First-principles data

Within r2SCAN, Li3Y7Ge2S8 [P1] is found to have a magnetic moment of 0.00 μB per formula unit.